DFT results

At the HSE12 level, Ag$_{2}$CdSnTe$_{4}$ [I-42m, no. 121] shows a unit cell volume (Z = 2) of 542.7 Å³.

At the HSE06 level, OsTe2 [Pa-3] shows a unit cell volume of 260.8 Å³ and a number of atoms in the cell of 12.

According to r²SCAN, Mn2FeCo5Sn2 [I4/mmm] has a unit cell volume (20 atoms) of 288.4 Å³.

According to PET-MAD-S 1.6 (machine-learned potential), Cs$_{2}$NaBr$_{3}$ [P-3m1, no. 164] has a unit cell volume (6 atoms) of 238.1 Å³.